cubic NbPt2 (#227); SCAN; volume of the conventional unit cell (24 atoms): 381.2 Å³
ZnSnN2 (P3m1); PET-OMat-S (machine-learned potential); volume of the conventional unit cell (4 atoms): 56.19 Å³